{"formula": "LaNiSbH2", "sg": "P63/mmc", "xc": "DFT-HSE06", "theoretical band gap [eV]": 0.0}